Calculated properties

| crystal | symmetry | method | result |
|---|---|---|---|
| CoHC5O4 | C2/m, no. 12 | r2SCAN meta-GGA | volume of the unit cell (Z = 4) 436.5 Å³; volume per atom 9.920 Å³ |
| Pb2SnTiO6 | P4mm, no. 99 | DFT (PBEsol) | conventional cell volume 130.3 Å³; number of atoms in the cell 10 |
| U3ReO12 | Im-3m, no. 229 | r2SCAN meta-GGA | volume of the unit cell 539.1 Å³; number of atoms in the cell 32 |
| Ho4NiGa12 | Im-3m, no. 229 | DFT (PBE) | unit-cell volume 629.7 Å³; number of formula units Z 2 |
| LaCuPb | P63/mmc | r2SCAN meta-GGA | unit-cell volume (Z = 2) 155.3 Å³ |
| tin carbide | P6_3mc, no. 186 | PET-OMat-S (machine-learned potential) | cell volume V 131.2 Å³; number of atoms in the cell 8; volume per atom 16.40 Å³ |
| tetragonal La4310 | - | DFT (PBEsol) | volume of the conventional unit cell 396.1 Å³; number of formula units Z 2; volume per atom 11.65 Å³ |
| K4Ag2Au2Se3S | Imm2, no. 44 | DFT (PBEsol) | cell volume 627.1 Å³; number of formula units Z 2 |
| GeNb2Te2Se2 | P2_1/c, no. 14 | r2SCAN+rVV10 | unit cell volume (14 atoms) 352.2 Å³ |
| In4N2PAs | R3m, no. 160 | DFT (PBEsol) | volume of the conventional unit cell (hexagonal axes) 496.4 Å³; number of atoms in the cell 24 |
| C10H12Br4CuN2 | C2/c, no. 15 | r2SCAN+rVV10 | cell volume 1493 Å³; number of atoms in the cell 116 |
| BiHg2F5 | Amm2, no. 38 | optB86b-vdW | cell volume 274.4 Å³; number of atoms in the cell 16 |